AsSc3Se3 (#214), temperature: 300; Boltzmann equation in PET-MAD, on a structure that the potential relaxed and DFT didn't; mean lattice thermal conductivity at 300 K by the Boltzmann equation in a learned potential 5.16 W/(m K); lattice thermal conductivity in its best direction at 300 K by the Boltzmann equation in a learned potential 5.16 W/(m K); lattice thermal conductivity in its worst direction at 300 K by the Boltzmann equation in a learned potential 5.16 W/(m K); ratio of the best direction's lattice thermal conductivity to the worst's at 300 K by the Boltzmann equation in a learned potential 1.00; mean lattice thermal conductivity with one isotope of each element at 300 K by the Boltzmann equation in a learned potential 5.24 W/(m K); mean width of the phonons, as a share of their frequency, at 300 K by the Boltzmann equation in a learned potential 0.95 %